formula, space group, case, theory, remark, result
monoclinic ZrO2, P21/c, F on O's site next to interstitial H, DFT-r2SCAN, -, pairing energy (positive = bound) for (F_O-Hᵢ)[2+] formed from F_O[+] + Hᵢ[+] -0.11 eV; pairing energy (positive = bound) for (F_O-Hᵢ)[0] formed from F_O[+] + Hᵢ[−] 0.38 eV
molybdenite (molybdenum disulfide), P6₃/mmc, N-Cl pair (N_S–Cl_S), DFT-HSE06, -, pairing energy (positive = bound) for Fermi energy at the valence band edge 0.43 eV; pairing energy (positive = bound) for Fermi energy at mid-gap 0.71 eV; pairing energy (positive = bound) for Fermi energy at the conduction band edge 0.28 eV; pairing energy (positive = bound) for neutral pair from neutral constituents 1.32 eV
IGZO (InGaZnO₄), P2/m, "vacancy-Sn pair (v_Ga–Sn_In), ordered mixed crystal", PBE0, v_Ga(-2) can rearrange into a lower defect; v_Ga can rearrange into a lower defect, pairing energy (positive = bound) for (Sn_In-v_Ga)[−] formed from Sn_In[+] + v_Ga[2−] 0.73 eV
zinc telluride (ZnTe), -, N-N pair (N_Te–N_Te), DFT-HSE06, the host may rearrange around N_Te–N_Te(+2), pairing energy (positive = bound) for (N_Te-N_Te)[2+] formed from N_Te[−] + N_Te[−] + 4 h⁺ 2.30 eV
zinc blende ZnS, F-43m, H-vacancy pair (Hᵢ–v_S), DFT-HSE06, -, pairing energy (positive = bound) for (v_S-Hᵢ)[3+] formed from v_S[2+] + Hᵢ[+] -0.69 eV; pairing energy (positive = bound) for (v_S-Hᵢ)[+] formed from v_S[0] + Hᵢ[+] 2.06 eV; pairing energy (positive = bound) for (v_S-Hᵢ)[−] formed from v_S[0] + Hᵢ[−] 1.40 eV
zinc-blende GaAs, F-43m, Se on As's site next to Si on As's site, DFT-HSE06, -, pairing energy (positive = bound) for Fermi energy at the valence band edge 0.29 eV; pairing energy (positive = bound) for Fermi energy at mid-gap 0.29 eV; pairing energy (positive = bound) for Fermi energy at the conduction band edge 0.29 eV; pairing energy (positive = bound) for neutral pair from neutral constituents 1.64 eV
C-type scandium oxide, -, vacancy-Al pair (v_O–Al_Sc), DFT-HSE06, -, pairing energy (positive = bound) for (Al_Sc-v_O)[2+] formed from Al_Sc[0] + v_O[2+] 0.61 eV; pairing energy (positive = bound) for (Al_Sc-v_O)[+] formed from Al_Sc[0] + v_O[+] 0.25 eV; pairing energy (positive = bound) for (Al_Sc-v_O)[0] formed from Al_Sc[0] + v_O[0] 0.07 eV; pairing energy (positive = bound) for (Al_Sc-v_O)[−] formed from Al_Sc[0] + v_O[−] 0.06 eV
zinc blende Si₀.₅Ge₀.₅, -, "H-P pair (Hᵢ–P_Ge), ordered mixed crystal", DFT-r2SCAN, -, pairing energy (positive = bound) for (P_Ge-Hᵢ)[0] formed from P_Ge[+] + Hᵢ[−] 0.80 eV